Simulation summary

Within r2SCAN, Y5Si2As2 [Cmce] is found to have a volume of the unit cell (36 atoms) of 848.9 Å³.
wurtzite beryllium monosulfide was studied in r2SCAN, where its cell volume equals 57.96 Å³ and its number of formula units Z equals 2.
Cd6Te4SSe [Cm] was studied in vdW-DF, where its unit cell volume (24 atoms) equals 857.2 Å³.
C12H12N2Te2 [P-1] was studied in r²SCAN+D3(BJ), where its unit cell volume (28 atoms) equals 315.9 Å³ and its volume per atom equals 11.28 Å³.
B2Rh5Sc2Ti [P4/mbm] was studied in r2SCAN, where its unit cell volume equals 267.8 Å³ and its number of formula units Z equals 2.
NO3ReSr [P4_1] was studied in HSE06, where its unit cell volume (24 atoms) equals 363.1 Å³.
Within r²SCAN+rVV10, NiSe4 [I4/mmm] is found to have a unit-cell volume (10 atoms) of 239.2 Å³ and a volume per atom of 23.92 Å³.
BaZr4Te8 [P-3m1] was studied in r²SCAN+rVV10, where its volume of the unit cell equals 475.3 Å³ and its number of atoms in the cell equals 13.
Within MS0, CuIr2Sn [Fm-3m] is found to have a cell volume V of 231.9 Å³ and a number of formula units Z of 4.
Within PBE+D3, AlAs4Ga2In [P-4m2] is found to have a cell volume V of 197.2 Å³ and a number of atoms in the cell of 8.
Cs2PdH6 [Fm-3m] was studied in r2SCAN, where its conventional cell volume (36 atoms) equals 729.2 Å³.
Within HSE06, PtTiZn [P4/nmm] is found to have a cell volume (6 atoms) of 94.65 Å³.
LaNi3B2 [P6/mmm] was studied in MACE-MPA-0 (machine-learned potential), where its conventional cell volume (Z = 1) equals 72.26 Å³.
Within PBE+U, CrCsLaO4 [P4/nmm] is found to have a unit cell volume of 227.5 Å³ and a number of atoms in the cell of 14.
Pb3Zr5 [P6_3/mcm] was studied in r²SCAN+rVV10, where its volume of the conventional unit cell equals 373.6 Å³, its number of formula units Z equals 2 and its volume per atom equals 23.35 Å³.
Within r2SCAN, orthorhombic calcium titanium trioxide is found to have a cell volume of 222.6 Å³ and a number of atoms in the cell of 20.
CoNb [P2/m] was studied in PBEsol, where its volume of the conventional unit cell (Z = 3) equals 81.89 Å³ and its volume per atom equals 13.65 Å³.
Cr2NTa [Cmmm] was studied in SevenNet-l3i5 (machine-learned potential) (remark: doubtful: it relaxed to a cell whose proportions differ from the given one's by over 8%), where its conventional cell volume equals 93.29 Å³ and its number of atoms in the cell equals 8.
Within PBE, rock-salt TiN [Fm-3m] is found to have a unit cell volume of 76.88 Å³ and a number of formula units Z of 4.
zirconium(IV) oxide [Pca2_1] was studied in MACE-MPA-0 (machine-learned potential), where its volume of the conventional unit cell equals 141.8 Å³ and its number of atoms in the cell equals 12.
Within PBEsol+D3(BJ), calomel (mercury monochloride) is found to have a conventional cell volume (8 atoms) of 201.9 Å³.
Within r2SCAN, LiRhSn4 [I4/mcm] is found to have a unit-cell volume of 502.8 Å³ and a number of formula units Z of 4.
BiC2V [R3m] was studied in PBE+D3(BJ), where its conventional cell volume (hexagonal axes) equals 197.8 Å³ and its number of formula units Z equals 3.
InSc2Se [P4/nmm] was studied in r2SCAN, where its unit cell volume (Z = 2) equals 178.7 Å³.